Simulation summary

## Cs3C14 (space group P-1)
r2SCAN+rVV10 results
magnetic moment per formula unit: 0.00 μB

## hexagonal NaNbO2 (space group P6_3/mmc)
r2SCAN+rVV10 results
total magnetic moment per formula unit: 0.00 μB

## tetragonal UMn2B2 (space group I4/mmm)
r2SCAN results
magnetic moment: 2.06 μB per formula unit

## rhombohedral Mn2MoN (space group R3m)
HISS results
remark: another spin order may be lower
net magnetic moment: 5.57 μB per formula unit